Calculated properties

r2SCAN+U predicts that MnFe2In3O9 (space group Cmcm) has a μ₀M (noncollinearity allowed) of 0.11 T and a net magnetization per magnetic atom after relaxation of the spin directions of 0.58 μ_B.